We ran r2SCAN meta-GGA on TiVCP [P-3m1] (remark: metallic, and in good metals electrons carry most of the heat) and found that its bulk over shear modulus is 1.42, its longitudinal sound speed is 9.13 km/s, its transverse sound speed is 5.50 km/s, its mean sound speed is 6.08 km/s, its Debye temperature is 796 K and its minimum lattice thermal conductivity is 2.2 W/(m K). We ran r2SCAN meta-GGA on ZnTeO4 [Pnc2] and found that its electronic permittivity is 4.52, its ionic permittivity is 9.62, its refractive index is 2.13, its birefringence is 0.065, its reflectance below the gap is 0.130 and its electronic polarisability is 8.54 Å³ per formula unit. We ran DFT (PBEsol) on BaScLiSSe2 [Cmcm] and found that its static dielectric constant is 17.9. When a Hf atom occupying a Sc lattice site (6-fold site) in Sc8C3NS3 [R-3m] (1 out of 16) is calculated with MS1 (remark: doubtful: it includes the strain energy of another functional's geometry), the substitution energy is 0.11 eV. We ran r2SCAN meta-GGA on La2NbAg [P4/nmm] (remark: the magnetic order is undecided) and found that its largest atomic moment is 0.30 μB, its magnetisation is 0.14 T, its size of the spin polarisation at Fermi level is 13 % and its lead of parallel spins over the best other order is 0.0 meV per magnetic atom. When Ra3Mn2O8 [R-3m] is calculated with r2SCAN with spin–orbit coupling, the orbital moments (spins along c, Mn) is -0.023 μB and the orbital moments (spins along a, Mn) is -0.024 μB. We ran r2SCAN meta-GGA on SrB2S4 [R-3] and found that its shear modulus is 10.7 GPa, its Young's modulus is 28.7 GPa, its Poisson ratio is 0.34, its density is 2.49 g/cm³, its hydrostatic bulk modulus is 24.0 GPa and its universal anisotropy index is 5.0. We ran MS2 on Ba2AlBiO6 [Fm-3m] and found that its computed band gap is 0.24 eV. When YRhCuAu [Pmmm] is calculated with r2SCAN meta-GGA, the states at Fermi level with spin-orbit coupling is 0.11 per eV per atom. We ran r2SCAN+U+rVV10 shifted to the HSE06 gap on Rb3Mg2MnCl9 [P-3m1] and found that its onset of direct absorption at 1 per μm is 5.84 eV, its computed onset above band gap is 0.52 eV, its onset of direct absorption at 10 per μm is 6.31 eV, its direct absorption at 589 nm is 0.00 per μm and its efficiency of an ideal solar cell 0.5 μm thick by direct absorption is 0.0 %. When Mn3Co4Si [I4/mmm] is calculated with r2SCAN meta-GGA (remark: metallic, and in good metals electrons carry most of the heat), the bulk over shear modulus is 1.73, the longitudinal sound speed is 6.99 km/s, the transverse sound speed is 3.99 km/s, the mean sound speed is 4.44 km/s, the Debye temperature is 591 K and the minimum lattice thermal conductivity is 1.7 W/(m K). When amorphous Si40Al31Hf29 oxynitride with 26% N is calculated with r2SCAN+rVV10 (remark: a learned potential made the glass), the mean Born charge (Al) is 2.86 e, the mean Born charge (Hf) is 4.39 e, the mean Born charge (N) is -2.41 e, the mean Born charge (O) is -2.03 e and the mean Born charge (Si) is 3.29 e. When Ca2AlTaO6 [Fm-3m] is calculated with SevenNet-0+D3(BJ) (machine-learned potential) (remark: without LO-TO splitting), the highest zone-center phonon is 942 cm-1. When EuYSi4N7 [P6_3mc] is calculated with r2SCAN meta-GGA, the energy above hull is 6 meV/atom, the cohesive energy is 5.96 eV/atom and the density is 4.89 g/cm³. When CH5PO3N2 [P-1] is calculated with r2SCAN+rVV10, the electrons per atom (filled shells, C 2p) is 2.3, the band centre from the valence band top (filled shells, C 2p) is -5.32 eV, the electrons per atom (filled shells, H 1s) is 0.5, the band centre from the valence band top (filled shells, H 1s) is -7.29 eV, the electrons per atom (filled shells, P 3p) is 1.4 and the band centre from the valence band top (filled shells, P 3p) is -5.30 eV. We ran r2SCAN meta-GGA on La2Ni15Rh2 [R-3m] and found that its states at the Fermi level is 0.96 per eV per atom.